With r2SCAN meta-GGA, we obtain for Nb5Mo4Rh (P4/mmm) (remark: metallic, and in good metals electrons carry most of the heat) a bulk over shear modulus of 3.00, a longitudinal sound speed of 5.85 km/s, a transverse sound speed of 2.81 km/s, a mean sound speed of 3.16 km/s, a Debye temperature of 369 K and a minimum lattice thermal conductivity of 0.98 W/(m K).
With r2SCAN meta-GGA, we obtain for BaSrPd2As4 (Amm2) (remark: metallic, and in good metals electrons carry most of the heat) a bulk over shear modulus of 2.54, a longitudinal sound speed of 4.09 km/s, a transverse sound speed of 2.08 km/s, a mean sound speed of 2.33 km/s, a Debye temperature of 244 K and a minimum lattice thermal conductivity of 0.57 W/(m K).
With r2SCAN meta-GGA, we obtain for K2NiF4-type Sr2TiO4 a bulk over shear modulus of 1.69, a longitudinal sound speed of 7.05 km/s, a transverse sound speed of 4.06 km/s, a mean sound speed of 4.51 km/s, a Debye temperature of 562 K and a minimum lattice thermal conductivity of 1.5 W/(m K).
Calculations on ZrIrSn (P-62m) with r2SCAN meta-GGA (remark: metallic, and in good metals electrons carry most of the heat) yield a bulk over shear modulus of 2.50, a longitudinal sound speed of 4.79 km/s, a transverse sound speed of 2.44 km/s, a mean sound speed of 2.74 km/s, a Debye temperature of 304 K and a minimum lattice thermal conductivity of 0.75 W/(m K).
With r2SCAN meta-GGA, we obtain for Ag4(SO4)Te (P213) a bulk over shear modulus of 2.75, a longitudinal sound speed of 3.16 km/s, a transverse sound speed of 1.56 km/s, a mean sound speed of 1.76 km/s, a Debye temperature of 205 K and a minimum lattice thermal conductivity of 0.54 W/(m K).
With r2SCAN meta-GGA, we obtain for Sr3Ge2 (P4/mbm) (remark: metallic, and in good metals electrons carry most of the heat) a bulk over shear modulus of 2.00, a longitudinal sound speed of 3.60 km/s, a transverse sound speed of 1.97 km/s, a mean sound speed of 2.20 km/s, a Debye temperature of 205 K and a minimum lattice thermal conductivity of 0.41 W/(m K).
Calculations on ZrPd6Ag (P4/mmm) with r2SCAN meta-GGA (remark: metallic, and in good metals electrons carry most of the heat) yield a bulk over shear modulus of 3.13, a longitudinal sound speed of 4.64 km/s, a transverse sound speed of 2.20 km/s, a mean sound speed of 2.47 km/s, a Debye temperature of 293 K and a minimum lattice thermal conductivity of 0.80 W/(m K).
With r2SCAN meta-GGA, we obtain for B2 GdCu (remark: metallic, and in good metals electrons carry most of the heat) a bulk over shear modulus of 2.04, a longitudinal sound speed of 3.70 km/s, a transverse sound speed of 2.01 km/s, a mean sound speed of 2.25 km/s, a Debye temperature of 241 K and a minimum lattice thermal conductivity of 0.56 W/(m K).
Calculations on Y4MgRh5 (P4/mmm) with r2SCAN meta-GGA (remark: metallic, and in good metals electrons carry most of the heat) yield a bulk over shear modulus of 2.56, a longitudinal sound speed of 4.77 km/s, a transverse sound speed of 2.42 km/s, a mean sound speed of 2.71 km/s, a Debye temperature of 303 K and a minimum lattice thermal conductivity of 0.75 W/(m K).
Calculations on Ag2ScGaS4 (I-4) with r2SCAN meta-GGA yield a bulk over shear modulus of 4.64, a longitudinal sound speed of 4.44 km/s, a transverse sound speed of 1.82 km/s, a mean sound speed of 2.05 km/s, a Debye temperature of 216 K and a minimum lattice thermal conductivity of 0.56 W/(m K).
With r2SCAN meta-GGA, we obtain for La6Cu6O17 (C2/m) (remark: metallic, and in good metals electrons carry most of the heat) a bulk over shear modulus of 2.38, a longitudinal sound speed of 5.72 km/s, a transverse sound speed of 2.97 km/s, a mean sound speed of 3.32 km/s, a Debye temperature of 409 K and a minimum lattice thermal conductivity of 1.1 W/(m K).
With r2SCAN+U, we obtain for MgCo3P8O24 (C2) a bulk over shear modulus of 1.66, a longitudinal sound speed of 6.24 km/s, a transverse sound speed of 3.60 km/s, a mean sound speed of 4.00 km/s, a Debye temperature of 522 K and a minimum lattice thermal conductivity of 1.4 W/(m K).
Calculations on Ba2Sr3Ga5Sn (P-6m2) with r2SCAN meta-GGA (remark: metallic, and in good metals electrons carry most of the heat) yield a bulk over shear modulus of 1.53, a longitudinal sound speed of 3.64 km/s, a transverse sound speed of 2.15 km/s, a mean sound speed of 2.39 km/s, a Debye temperature of 231 K and a minimum lattice thermal conductivity of 0.47 W/(m K).
With r2SCAN meta-GGA, we obtain for Sc8Ag2In (C2/m) (remark: metallic, and in good metals electrons carry most of the heat) a bulk over shear modulus of 2.63, a longitudinal sound speed of 4.63 km/s, a transverse sound speed of 2.33 km/s, a mean sound speed of 2.61 km/s, a Debye temperature of 274 K and a minimum lattice thermal conductivity of 0.64 W/(m K).
Calculations on ScNi6As4 (P-6m2) with r2SCAN meta-GGA (remark: metallic, and in good metals electrons carry most of the heat) yield a bulk over shear modulus of 3.02, a longitudinal sound speed of 5.39 km/s, a transverse sound speed of 2.58 km/s, a mean sound speed of 2.90 km/s, a Debye temperature of 365 K and a minimum lattice thermal conductivity of 1.0 W/(m K).
Calculations on Li4MoO5 (P-1) with r2SCAN meta-GGA yield a bulk over shear modulus of 1.53, a longitudinal sound speed of 6.51 km/s, a transverse sound speed of 3.85 km/s, a mean sound speed of 4.27 km/s, a Debye temperature of 616 K and a minimum lattice thermal conductivity of 1.9 W/(m K).